Computed values

Q: What does HSE06 hybrid DFT give for the C(O) defect in Ba3Ti2O7 [Fmm2] (at (0.24, 0.09, 0.27) on a 16e lattice site)?
A: The E(-1/-2) - E_VBM is 2.76 eV and the E_CBM - E(-1/-2) is 1.11 eV.

Q: What does r²SCAN with HSE06 band edges give for the O(P) defect in Sr3(BO3)P [P6_3/mmc]?
A: The E(+1/0) - E_VBM is 1.70 eV, the E_CBM - E(+1/0) is 1.21 eV, the E(0/-1) - E_VBM is 2.57 eV and the E_CBM - E(0/-1) is 0.34 eV.

Q: What does DD-RSH-CAM give for the F(O) defect in kieserite (MgSO4·H2O) (at (0, 0.88, 0.25) on a 4e lattice site)?
A: The E(+1/-1) - E_VBM is 5.98 eV and the E_CBM - E(+1/-1) is 4.81 eV.

Task: estimate the PBE0 result for the Vac(O)-Ga(Al) complex in α-Al2O3 [R-3c].
Answer: E(+2/0) - E_VBM 3.61 eV, E(0/-1) - E_VBM 7.56 eV and E(-1/-2) - E_VBM 7.71 eV

Q: What does DD-RSH-CAM give for the Ru(i) defect in 2H-WSe2 [P6_3/mmc]?
A: The E(+2/+1) - E_VBM is 0.15 eV, the E_CBM - E(+2/+1) is 1.36 eV, the E(+1/0) - E_VBM is 0.81 eV, the E_CBM - E(+1/0) is 0.71 eV, the E(0/-1) - E_VBM is 1.23 eV and the E_CBM - E(0/-1) is 0.28 eV.

Task: estimate the HSE06 hybrid DFT result for F on O's site in BiMg2O2(PO4) [Pnma] (site 8d at 0.0 0.5 0.83).
Answer: E(+1/-1) - E_VBM 3.99 eV and E_CBM - E(+1/-1) 1.10 eV

Q: What does HSE06 hybrid DFT give for the Hf(Si) defect in amorphous Hf0.1667Si0.1667O0.6667 (site-averaged) (remark: this method failed its lab check; a learned potential made the glass)?
A: The E(+1/0) - E_VBM is 0.69 eV and the E_CBM - E(+1/0) is 5.25 eV.

Task: estimate the r²SCAN with HSE06 band edges result for Mg on Sc's site in ScAlN2 [Pmc21] (remark: further charges may be stable).
Answer: E(0/-1) - E_VBM 0.60 eV and E_CBM - E(0/-1) 3.62 eV

Q: What does r²SCAN with HSE06 band edges give for the La(Ca) defect in gittinsite (CaZrSi2O7) (remark: further charges may be stable)?
A: The E(+1/0) - E_VBM is 5.12 eV and the E_CBM - E(+1/0) is 1.47 eV.

Task: estimate the HSE06 hybrid DFT result for the Cl(O) defect in scheelite-type HfGeO4.
Answer: E(+1/-1) - E_VBM 4.85 eV and E_CBM - E(+1/-1) 1.39 eV

Q: What does DD-RSH-CAM give for the Si(Al) defect in YAP (YAlO3)?
A: The E(+1/-3) - E_VBM is 7.44 eV and the E_CBM - E(+1/-3) is 1.50 eV.

Q: What does DD-RSH-CAM give for Se on P's site in AlSiP [P3m1] (site 1b at 1/3 2/3 0.09)?
A: The E(+1/0) - E_VBM is 1.68 eV and the E_CBM - E(+1/0) is 0.04 eV.

Task: estimate the r²SCAN+rVV10 with HSE06 band edges result for the Vac(Te) defect in Rb2Te3 [Pnma] (Wyck. 4c, x/a = 0.24, y/b = 0.25, z/c = 0.78) (remark: further charges may be stable).
Answer: E(0/-2) - E_VBM 0.97 eV and E_CBM - E(0/-2) 0.41 eV

Q: What does HSE06 hybrid DFT give for the Cd(Ag) defect in wurtz-stannite Ag2CdSiS4?
A: The E(+1/0) - E_VBM is 2.16 eV and the E_CBM - E(+1/0) is 0.04 eV.

Task: estimate the r²SCAN with HSE06 band edges result for the F(O) defect in AgZnVO4 [I-4].
Answer: E(+1/0) - E_VBM 2.58 eV and E(0/-1) - E_VBM 3.57 eV

Task: estimate the HSE06 hybrid DFT result for the Vac(Mg) defect in MgCdTe2 [P-4m2] (remark: further charges may be stable).
Answer: E(+2/0) - E_VBM 0.48 eV, E_CBM - E(+2/0) 1.89 eV, E(0/-2) - E_VBM 0.88 eV and E_CBM - E(0/-2) 1.48 eV

Task: estimate the HSE06 hybrid DFT result for the Ti(i) defect in ordered inverse spinel Mg2TiO4 (remark: further charges may be stable).
Answer: E(+4/+3) - E_VBM 3.22 eV, E_CBM - E(+4/+3) 2.01 eV, E(+3/+2) - E_VBM 4.05 eV and E_CBM - E(+3/+2) 1.19 eV

Q: What does HSE06 hybrid DFT give for the S(Cl) defect in KZn2(BO3)Cl2 [R32]?
A: The E(0/-1) - E_VBM is 2.97 eV and the E_CBM - E(0/-1) is 2.61 eV.

Q: What does r²SCAN with HSE06 band edges give for Mg on Al's site in β-Al2TiO5 [Cmcm]?
A: The E(0/-1) - E_VBM is 1.18 eV and the E_CBM - E(0/-1) is 3.57 eV.

Q: What does HSE06 hybrid DFT give for the H(i) defect in CaAu2O4 [I4_1/a] (remark: further charges may be stable)?
A: The E(+1/0) - E_VBM is 2.32 eV and the E_CBM - E(+1/0) is 1.03 eV.

Task: estimate the HSE06 hybrid DFT result for the Al(Cd) defect in Cd4Al6MoO16 [I-43m].
Answer: E(+1/0) - E_VBM 4.59 eV and E_CBM - E(+1/0) 0.16 eV

Q: What does r2SCAN meta-GGA give for Al on Mg's site next to B on Mg's site in MgO [Fm-3m] (remark: Al_Mg–B_Mg(-1) has rearranged away from the named sites; Al_Mg–B_Mg can rearrange into a lower defect)?
A: The E(+1/-1) - E_VBM is 4.99 eV.

Q: What does r²SCAN with HSE06 band edges give for O vacancy in K2UO4 [I4/mmm] (site 4e at 0 0 0.15) (remark: further charges may be stable)?
A: The E(+2/+1) - E_VBM is 1.90 eV, the E_CBM - E(+2/+1) is 2.02 eV, the E(+1/0) - E_VBM is 2.82 eV and the E_CBM - E(+1/0) is 1.10 eV.

Task: estimate the HSE06 hybrid DFT result for the Ni(Sr) defect in beta-SrCN2.
Answer: E(+1/0) - E_VBM 0.11 eV, E_CBM - E(+1/0) 4.28 eV, E(0/-1) - E_VBM 2.75 eV, E_CBM - E(0/-1) 1.63 eV, E(-1/-2) - E_VBM 4.27 eV and E_CBM - E(-1/-2) 0.11 eV

Task: estimate the HSE06 hybrid DFT result for the Vac(O) defect in Sr2PO3N [Pnma] (8d: 0.23, 0.53, 0.33) (remark: further charges may be stable).
Answer: E(+2/+1) - E_VBM 1.43 eV, E_CBM - E(+2/+1) 3.82 eV, E(+1/0) - E_VBM 1.70 eV, E_CBM - E(+1/0) 3.55 eV, E(0/-2) - E_VBM 4.70 eV and E_CBM - E(0/-2) 0.55 eV

Task: estimate the HSE06 hybrid DFT result for the H(i) defect in SrGaTaO5 [C2/c].
Answer: E(+1/-1) - E_VBM 4.37 eV and E_CBM - E(+1/-1) 0.86 eV

Task: estimate the DD-RSH-CAM result for the Al(i) defect in GaAl3O6 [R-3].
Answer: E(+3/+1) - E_VBM 6.69 eV and E_CBM - E(+3/+1) 2.02 eV

Q: What does r2SCAN meta-GGA give for the N(O)-Cl(O) complex in monoclinic ZrO2?
A: The E(0/-1) - E_VBM is 4.14 eV.

Q: What does r²SCAN with HSE06 band edges give for the Vac(F) defect in trigonal YOF (remark: further charges may be stable)?
A: The E(+1/0) - E_VBM is 5.16 eV, the E_CBM - E(+1/0) is 1.49 eV, the E(0/-1) - E_VBM is 5.67 eV and the E_CBM - E(0/-1) is 0.98 eV.

Q: What does r²SCAN with HSE06 band edges give for the Va(In) defect in InVO4 [Cmcm]?
A: The E(0/-1) - E_VBM is 1.37 eV, the E_CBM - E(0/-1) is 3.34 eV, the E(-2/-3) - E_VBM is 2.00 eV and the E_CBM - E(-2/-3) is 2.71 eV.

Task: estimate the r²SCAN with HSE06 band edges result for the Vac(Ge) defect in BeGeN2 [Pna2_1] (remark: further charges may be stable).
Answer: E(+1/-1) - E_VBM 1.80 eV, E_CBM - E(+1/-1) 3.23 eV, E(-1/-2) - E_VBM 2.54 eV, E_CBM - E(-1/-2) 2.49 eV, E(-3/-4) - E_VBM 3.71 eV and E_CBM - E(-3/-4) 1.32 eV

Q: What does HSE06 hybrid DFT give for B on C's site in LiCa2C3H [P4/mbm] (site 2d at 0 0.5 0) (remark: further charges may be stable)?
A: The E(0/-1) - E_VBM is 0.00 eV and the E_CBM - E(0/-1) is 2.00 eV.